According to PET-OMAD-S+D3(BJ) (machine-learned potential), Cd3Pb2Se4Te in R3m has a cell volume (hexagonal axes, Z = 3) of 962.4 Å³.
According to DFT-r2SCAN, Ca₃MgSnTe₅ in No. 156 has a cell volume (Z = 2) of 627.0 Å³.
According to DFT-HSE06, BaAg₂SnS₄ in No. 23 has a cell volume of 412.2 Å³ and a number of formula units Z of 2.
At the DFT-r2SCAN level, CaPb4Se4S in I4/m shows a cell volume (20 atoms) of 567.1 Å³ and a volume per atom of 28.36 Å³.
At the r2SCANh level, Mg2P3Br in C2/c shows a cell volume (24 atoms) of 546.7 Å³.
At the DFT-r2SCAN level, lead monosulfide in No. 11 shows a cell volume (Z = 4) of 242.3 Å³.
According to MACE-MPA-0 (machine-learned potential), AlCu in No. 166 has a cell volume (hexagonal axes, 6 atoms) of 82.05 Å³.
At the optB88-vdW level, WReS₂Se₂ in No. 187 shows a cell volume of 117.2 Å³, a number of atoms in the cell of 6 and a volume per atom of 19.54 Å³.
According to PET-OMat-S (machine-learned potential), beta-CuPd has a cell volume of 27.24 Å³ and a number of atoms in the cell of 2.
According to DFT-PBE, V2Ag4GaSi in R-3m has a cell volume (hexagonal axes) of 393.3 Å³ and a number of formula units Z of 3.
At the r2SCAN+rVV10 level, Li2TiGeO5 in P1 shows a cell volume (Z = 1) of 111.5 Å³.
At the r2SCAN+SOC level, ordered Hg₀.₅Zn₀.₅Te in No. 186 shows a cell volume of 253.9 Å³ and a number of atoms in the cell of 8.